First-principles data

With DFT (PBEsol), we obtain for the (101) surface of Ce2BiO2 (I4/mmm) (3.8 Å film) a mean distance to the nearest neighbour of 2.384 Å, a distance between the film's outermost nuclei of 1.998 Å and a shortest distance between two atoms of 2.198 Å.